Computed values

Pm-3m ZrIr3(100) on Fm-3m MgSe(100), fit 2; r²SCAN+rVV10; minimum interfacial distance 2.55 Å; interface dipole potential 1.61 eV
P63/mmc Ti2GaC(0001) on Pnma YScO3(100); r²SCAN+rVV10; minimum interfacial distance 1.95 Å; interface dipole potential 2.32 eV